Simulation summary

According to DFT (r2SCAN), Ba₅(AsO₄)₂(SO₄)S in Pm has a unit cell volume (Z = 2) of 747.6 Å³. According to DFT (r2SCAN), NbTiO₄ in Cmmm has a cell volume of 133.3 Å³ and a number of formula units Z of 2.